Simulation summary

[r2SCAN] TiNb2TaC4 (space group No. 10): unit-cell volume (Z = 1) = 87.76 Å³, volume per atom = 10.97 Å³
[rSCAN] NaCl-type InSb: volume of the conventional unit cell = 224.6 Å³, number of atoms in the cell = 8
[PET-OMAD-S (machine-learned potential)] ordered In0.5Ga0.5P (space group No. 160): volume of the conventional unit cell (hexagonal axes) = 545.8 Å³, number of atoms in the cell = 24
[r2SCAN] Ta4C2N (space group No. 166): unit cell volume (hexagonal axes) = 256.4 Å³, number of atoms in the cell = 21
[PET-MAD-S 1.6 (machine-learned potential)] Ta2W3Ti2 (space group No. 166): conventional cell volume (hexagonal axes, 21 atoms) = 348.7 Å³
[PET-MAD-S 1.6 (machine-learned potential)] phi-AgIn2: volume of the conventional unit cell = 270.2 Å³, number of atoms in the cell = 12
[r2SCAN] Nb6CP2 (space group No. 12): unit cell volume (Z = 2) = 273.4 Å³
[GFN1-xTB (tight binding)] CuCl (space group Fm-3m): unit cell volume (Z = 4) = 133.9 Å³, volume per atom = 16.74 Å³
[r2SCAN] Pb2La2O7 (space group No. 227): unit cell volume = 1335 Å³, number of atoms in the cell = 88
[PBE] In2GaAlO6 (space group No. 146): unit cell volume (hexagonal axes, 30 atoms) = 329.9 Å³
[PET-OMat-S (machine-learned potential)] PdAuSn8 (space group No. 21): volume of the conventional unit cell = 514.0 Å³, number of atoms in the cell = 20
[PW91] LiCa2InO4 (space group No. 123): cell volume V (Z = 1) = 108.7 Å³